Calculated properties

| Crystal | Symmetry | Method | Result |
|---|---|---|---|
| ZnCd₂SeTe₂ | I4̄m2 | LDA | unit cell volume (12 atoms) 347.0 Å³ |
| PdSi | Cmcm | PET-MAD-S 1.6 (machine-learned potential) | unit cell volume (Z = 4) 127.0 Å³ |